Simulation summary

Ca3Pt2Zn (Pnma) by r²SCAN -> orbital-resolved DOS at EF for Ca 3d (eV⁻¹ per Ca atom) 0.28, orbital-resolved DOS at EF for Pt 5d (eV⁻¹ per Pt atom) 0.11, orbital-resolved DOS at EF for Zn 3d (eV⁻¹ per Zn atom) 0.008
moncheite (PtTe₂) by Eliashberg theory (on r2SCAN's linear response, with PBEsol's spin-orbit correction) (remark: relaxed again to a c axis 7% longer than its try's) -> γ (r2SCAN, with SOC correction if any) 3.69 mJ/(mol K²), anisotropic Eliashberg Tc with the r2SCAN functional (incl. SOC correction, if any) 0.0 K, λe-ph 0.35, r2SCAN-based isotropic Migdal–Eliashberg critical temperature corrected for spin-orbit interaction where applicable 0.0 K
CdCl2-type NiO₂, 2D sheet, 4L by r2SCAN+D3(BJ) -> effective mass of electrons 0.85 mₑ
ordered HfGa₀.₅Al₁.₅ (R3̄m, No. 166) by r²SCAN -> G 103 GPa, E-modulus 243 GPa, Poisson's ratio (μ) 0.18, theoretical density 8.32 g/cm^3, bulk modulus 128 GPa, Ranganathan–Ostoja-Starzewski anisotropy index 0.02
Sc₂O₂S (P6₃/mmc, No. 194), neodymium atom occupying a scandium lattice site, at the allowed chemical potentials that minimize its formation energy by r2SCAN with HSE06 band edges -> E_form (EF at midgap) 1.10 eV
Zr2TiSe6 (C2/m) by HSE06+SOC -> undoped Seebeck coefficient along the third-best conducting direction at room temperature 34 μV K⁻¹, undoped Seebeck coefficient along the third-best conducting direction at 600 K 254 μV K⁻¹, undoped Seebeck coefficient along the third-best conducting direction at 900 K 268 μV K⁻¹
MoOs₃ (P6₃/mmc, No. 194), (0001) surface by r²SCAN -> work function 4.9 eV
HfPd₅ (Cmmm, No. 65), lattice parameters set to TiPd₅ values by HSE06 -> N(E) within ~0.2 eV of EF 0.197 states/eV per atom
Ni₃CoF₈ (C222, No. 21) by r2SCAN+U -> average spin moment per Co atom including induced moments 3 Bohr magnetons
Sb6S2Se2Te5 (C2/m), sheet, 2 layers by rVV10 -> cleavage energy Ecl 0.4 J/m2
La₂NiPt₃Sb₄ (P4̄m2, No. 115) by r²SCAN -> ε2^inter(3 eV) 12, ε2^inter(5 eV) 8.2
Hf2AgAs4 (P-4m2) by HSE06 -> calculated Eg 0.0 eV
amorphous Al₂SiO₅, tungsten atom occupying an aluminum site, arithmetic mean over sites by r²SCAN (remark: the same calculation in HSE06 failed its lab check; a learned potential made the glass) -> (+2/+1) double donor level above the valence band 1.72 eV, (+1/0) donor level above the valence band 2.85 eV, (0/-1) acceptor level above the valence band 3.60 eV
CaSbAsO₆ (P3̄1c, No. 163) by r²SCAN -> F_vib(50 K) 76 meV per atom, F_vib(100 K) 75 meV per atom, F_vib(200 K) 68 meV per atom, F_vib(298 K) 55 meV per atom, F_vib(600 K) -21 meV per atom, F_vib(1000 K) -175 meV per atom
CaZrSb (I4/mmm, No. 139) by r2SCAN+rVV10 -> average imaginary part of the interband relative permittivity (800–2500 nm) 14
La₃AgGeTe₇ (P6₃, No. 173) by r2SCAN+rVV10 -> E_f -1.2 eV atom⁻¹